Calculated properties

HSE06 + SOC gives electrons in BaGaF5 in P212121 a (S²σ/τ)_max at T = 300 K of 3.1 ×10¹⁰ W/(m K² s), a (S²σ/τ)_max at T = 600 K of 8.7 ×10¹⁰ W/(m K² s) and a (S²σ/τ)_max at T = 900 K of 15 ×10¹⁰ W/(m K² s).

r2SCAN + SOC predicts that conduction electrons in Ca₄SbPO in I4mm has a (S²σ/τ)_max at T = 300 K of 2.9 ×10¹⁰ W/(m K² s) and a (S²σ/τ)_max at T = 900 K of 17 ×10¹⁰ W/(m K² s).

r2SCAN + SOC gives conduction electrons in MgCu₂SiS₄ in Pmn2₁ a (S²σ/τ)_max at T = 300 K of 15 ×10¹⁰ W/(m K² s), a (S²σ/τ)_max at T = 600 K of 36 ×10¹⁰ W/(m K² s) and a (S²σ/τ)_max at T = 900 K of 51 ×10¹⁰ W/(m K² s).

HSE06 + SOC gives conduction electrons in Ni₃Ta₂S₈ in Pbam a (S²σ/τ)_max at T = 300 K of 12 ×10¹⁰ W/(m K² s), a (S²σ/τ)_max at T = 600 K of 25 ×10¹⁰ W/(m K² s) and a (S²σ/τ)_max at T = 900 K of 37 ×10¹⁰ W/(m K² s).

HSE06 + SOC predicts that valence-band holes in BiMg₂SrSb in P3m1 has a peak relaxation-time-normalized power factor at 300 K with S at least 100 μV K⁻¹ in absolute value of 3.8 ×10¹⁰ W/(m K² s).

HSE06 + SOC predicts that valence-band holes in CuH in P6₃mc has a (S²σ/τ)_max at T = 300 K of 18 ×10¹⁰ W/(m K² s), a (S²σ/τ)_max at T = 600 K of 63 ×10¹⁰ W/(m K² s) and a (S²σ/τ)_max at T = 900 K of 120 ×10¹⁰ W/(m K² s).

r2SCAN + SOC predicts that electrons in ZnSb2 in P21/c (remark: The undoped crystal's own electrons and holes change the coefficient by 10 μV/K or more up to 10¹⁸ per cm³ at 600 K and up to 10¹⁹ at 900 K, and the second set's often at heavier doping and lower temperature too. Those values hang on the gap, and on giving electrons and holes the same relaxation time. r2SCAN usually makes a gap too narrow. HSE06 gives these bands a gap of 0.80 eV) has a (S²σ/τ)_max at T = 300 K of 10 ×10¹⁰ W/(m K² s), a (S²σ/τ)_max at T = 600 K of 27 ×10¹⁰ W/(m K² s) and a (S²σ/τ)_max at T = 900 K of 40 ×10¹⁰ W/(m K² s).

r2SCAN + SOC gives valence-band holes in KAs₄O₆N₃ in P6/mmm a (S²σ/τ)_max at T = 300 K of 15 ×10¹⁰ W/(m K² s), a (S²σ/τ)_max at T = 600 K of 19 ×10¹⁰ W/(m K² s) and a (S²σ/τ)_max at T = 900 K of 20 ×10¹⁰ W/(m K² s).

r2SCAN + SOC predicts that electrons in K2P2S6 in Immm has a (S²σ/τ)_max at T = 300 K of 12 ×10¹⁰ W/(m K² s), a (S²σ/τ)_max at T = 600 K of 24 ×10¹⁰ W/(m K² s) and a (S²σ/τ)_max at T = 900 K of 30 ×10¹⁰ W/(m K² s).

HSE06 + SOC gives valence-band holes in BiNa₃O₄ in P2/c a (S²σ/τ)_max at T = 300 K of 9.5 ×10¹⁰ W/(m K² s), a (S²σ/τ)_max at T = 600 K of 15 ×10¹⁰ W/(m K² s) and a (S²σ/τ)_max at T = 900 K of 16 ×10¹⁰ W/(m K² s).

HSE06 + SOC predicts that valence-band holes in WO₂Cl₂ in Pmc2₁ has a (S²σ/τ)_max at T = 300 K of 26 ×10¹⁰ W/(m K² s), a (S²σ/τ)_max at T = 600 K of 40 ×10¹⁰ W/(m K² s) and a (S²σ/τ)_max at T = 900 K of 42 ×10¹⁰ W/(m K² s).

r2SCAN + SOC gives electrons in AgInW2O8 in P2/c a (S²σ/τ)_max at T = 300 K of 12 ×10¹⁰ W/(m K² s), a (S²σ/τ)_max at T = 600 K of 16 ×10¹⁰ W/(m K² s) and a (S²σ/τ)_max at T = 900 K of 17 ×10¹⁰ W/(m K² s).

r2SCAN + SOC predicts that valence-band holes in sulvanite VCu₃S₄ (remark: The undoped crystal's own electrons and holes change the coefficient by 10 μV/K or more up to 10¹⁸ per cm³ at 900 K, and the second set's often at heavier doping and lower temperature too. Those values hang on the gap, and on giving electrons and holes the same relaxation time. r2SCAN usually makes a gap too narrow. HSE06 gives these bands a gap of 2.01 eV) has a (S²σ/τ)_max at T = 300 K of 16 ×10¹⁰ W/(m K² s), a (S²σ/τ)_max at T = 600 K of 42 ×10¹⁰ W/(m K² s) and a (S²σ/τ)_max at T = 900 K of 59 ×10¹⁰ W/(m K² s).

r2SCAN + SOC gives conduction electrons in Ti₃Ba₄O₁₀ in I4/mmm a (S²σ/τ)_max at T = 300 K of 8.0 ×10¹⁰ W/(m K² s), a (S²σ/τ)_max at T = 600 K of 17 ×10¹⁰ W/(m K² s) and a (S²σ/τ)_max at T = 900 K of 27 ×10¹⁰ W/(m K² s).

r2SCAN + SOC predicts that conduction electrons in C₁₀H₁₀LiNO₃ in C2 has a (S²σ/τ)_max at T = 300 K of 12 ×10¹⁰ W/(m K² s), a (S²σ/τ)_max at T = 600 K of 14 ×10¹⁰ W/(m K² s) and a (S²σ/τ)_max at T = 900 K of 14 ×10¹⁰ W/(m K² s).

HSE06 + SOC predicts that conduction electrons in Ag₃K₃As₂ in R-3m has a peak relaxation-time-normalized power factor at 300 K with S at least 100 μV K⁻¹ in absolute value of 4.4 ×10¹⁰ W/(m K² s) and a peak relaxation-time-normalized power factor at 600 K with S at least 100 μV K⁻¹ in absolute value of 31 ×10¹⁰ W/(m K² s).